Computed values

## fluorite TiO2
LDA+U results
unit cell volume: 106.6 Å³
number of atoms in the cell: 12

## cubic Cs2 F6 Pd1 Zn1 [#225]
r2SCAN meta-GGA results
unit cell volume (Z = 4): 634.8 Å³

## hexagonal B6 Ir1 Ta2 [#187]
DFT (PBE) results
unit cell volume: 87.03 Å³
number of atoms in the cell: 9
volume per atom: 9.670 Å³

## monoclinic Mg1 Pb2 Sn2 Te5 [#8]
PET-OMAD-S (machine-learned potential) results
unit cell volume: 618.8 Å³
number of atoms in the cell: 20

## Ga2BP3 [Cm]
PET-OMat-S (machine-learned potential) results
unit cell volume: 418.7 Å³
number of formula units Z: 4
volume per atom: 17.45 Å³

## trigonal Ge3 Sn1 [#156]
GFN1-xTB (tight binding) results
unit cell volume (4 atoms): 104.5 Å³

## orthorhombic Al1 As1 B3 Sb3 [#25]
DFT (PBEsol) results
unit cell volume (8 atoms): 153.8 Å³

## Ca2HfZrP4 [P2/m]
MACE-MPA-0 (machine-learned potential) results
unit cell volume: 169.1 Å³
number of formula units Z: 1

## rock salt SnAs
r²SCAN+rVV10 results
unit cell volume: 187.8 Å³
number of formula units Z: 4
volume per atom: 23.48 Å³

## OsSb2 [Pnnm]
DFT (PBE) results
unit cell volume: 132.6 Å³
number of atoms in the cell: 6
volume per atom: 22.09 Å³

## tetragonal Ca1 Mg1 Sr1 [#107]
r2SCAN meta-GGA results
unit cell volume (6 atoms): 236.0 Å³

## rhombohedral In2 Se2 Sn1 Te2 [#160]
DFT-LDA results
unit cell volume (hexagonal axes): 567.6 Å³
number of formula units Z: 3